## SrIr (Pnma)
r2SCAN results
cell volume (Z = 4): 223.2 Å³